Computed values

Crystal & Symmetry & Case & Method & Remark & Result \\
\hline
N$_2$SrTi & P4/nmm & - & r²SCAN & - & ab-plane effective electron mass 0.22 m_e \\
Al$_2$Cu$_4$La & I4/mmm & - & r²SCAN & - & reflectivity for light of wavelength 450 nm 60 %; reflectivity for light of wavelength 550 nm 57 %; reflectivity for light of wavelength 633 nm 56 %; reflectivity for light of wavelength 650 nm 56 % \\
KHPO3F & P21 & - & r²SCAN & - & K 3p orbital occupancy per atom 6.0; band center ε_3p − E$_{VBM}$ of occupied K states -10.62 eV; H 1s orbital occupancy per atom 0.4; band center ε_1s − E$_{VBM}$ of occupied H states -7.68 eV; P 3p orbital occupancy per atom 1.1; band center ε_3p − E$_{VBM}$ of occupied P states -4.84 eV \\
La$_4$Sn$_3$Zn & Pmm2 & - & r²SCAN & - & distance between the nearest zinc and tin atoms 2.85 angstrom; d$_{NN}$(Sn–Sn) 3.00 angstrom; distance between the nearest lanthanum and tin atoms 3.32 angstrom; distance between the nearest lanthanum and zinc atoms 3.32 angstrom \\
La2Ni4AlSi3 & P-4m2 & - & r²SCAN & - & V/N 16.3 A^3/atom \\
AgNiSn$_2$U$_2$ & P-6m2 & - & HSE & - & calculated energy band gap 0.00 eV \\
trigonal La$_2$O$_3$ (0001) contacted by Cu (111) & - & - & r2SCAN+rVV10 with HSE06 band edges & this method failed a lab check: a barrier's change between two metals on one substrate & electron barrier height 1.90 eV; hole barrier height 3.38 eV \\
(010) O$_5$PW surface & Pna2$_1$ & O$_2$P-terminated, with O beneath, from the bulk band edges & r2SCAN+U & - & surface ionization potential (IP) 6.80 eV \\
MnTe$_3$Th & Cmcm & - & r2SCAN+rVV10 & - & square root of the a-axis mean-square displacement of Mn at 298 K 0.159 angstrom; b-axis RMS displacement of Mn at 298 K 0.141 angstrom; u$_{rms}$ of Mn along c at 298 K 0.110 angstrom; square root of the a-axis mean-square displacement of Th at 298 K 0.079 angstrom; b-axis RMS displacement of Th at 298 K 0.104 angstrom; u$_{rms}$ of Th along c at 298 K 0.092 angstrom \\
C$_{15}$H$_7$FO$_2$ & P-1 & - & r2SCAN+rVV10 & - & C45 4.7 GPa; C46 -1.8 GPa; C56 -2.0 GPa \\
H$_6$Li$_4$Zn & Cc & - & HSE & - & calculated E$_g$ (direct) 5.33 eV; bandgap calculated with spin–orbit coupling (SOC) 5.17 eV \\
CaNi$_2$Sn & P6$_3$/mmc & - & r²SCAN & - & distance between the nearest nickel and tin atoms 2.52 angstrom; distance between the nearest calcium and nickel atoms 2.80 angstrom \\